First-principles data

r²SCAN+rVV10 predicts that LiLuPtSn (F$\bar{4}$3m) has a unit cell volume (16 atoms) of 285.4 Å³.

optB88-vdW gives Li$_2$ThGeSe$_4$ (P2/m) a unit cell volume (Z = 1) of 189.6 Å³.

GAM predicts that Ta3Ga2B2 (Immm) has a unit cell volume of 181.8 Å³ and a number of atoms in the cell of 14.

GGA-PBEsol gives monoclinic Pb₈TeSSe₆ (P2/m, #10) (remark: doubtful: it relaxed to a cell whose proportions differ from the given one's by over 8%) a unit cell volume of 457.5 Å³ and a number of formula units Z of 1.

r²SCAN+rVV10 predicts that Dy$_3$ZrN$_4$ (Cmmm) has a unit cell volume (16 atoms) of 218.7 Å³.

GGA-PBEsol gives ScHfSn (P4/nmm) a unit cell volume of 136.0 Å³ and a number of formula units Z of 2.

r2SCAN meta-GGA predicts that CaLa$_2$N$_2$ (Immm) has a unit cell volume (10 atoms) of 220.1 Å³ and a volume per atom of 22.01 Å³.

GGA-PBE predicts that NiPt (P-6m2) has a unit cell volume (Z = 1) of 27.24 Å³ and a volume per atom of 13.62 Å³.

ADP (force field) gives alpha-Cr a unit cell volume of 23.89 Å³, a number of atoms in the cell of 2 and a volume per atom of 11.94 Å³.

GGA-PBEsol gives Mg$_2$VN$_3$ (C2/c) a unit cell volume (24 atoms) of 266.1 Å³.

BLYP predicts that tetragonal rutile SnO$_2$ has a unit cell volume (6 atoms) of 80.16 Å³.

MACE-MPA-0 (machine-learned potential) predicts that Fe$_2$CoNi$_2$ (I4mm) has a unit cell volume (10 atoms) of 113.5 Å³.

GGA-PBE predicts that Os$_2$HfSn (Fm$\bar{3}$m) has a unit cell volume (Z = 4) of 272.8 Å³ and a volume per atom of 17.05 Å³.

GGA-PBEsol gives Cu$_2$CdCl$_4$ (P$\bar{4}$2m) a unit cell volume of 159.2 Å³, a number of formula units Z of 1 and a volume per atom of 22.75 Å³.

GGA-PBEsol predicts that Pd6AgAuZn4 (I4/mmm) has a unit cell volume of 343.9 Å³, a number of formula units Z of 2 and a volume per atom of 14.33 Å³.

r2SCAN meta-GGA gives Fe2Co3Al (Cmmm) a unit cell volume (12 atoms) of 136.7 Å³.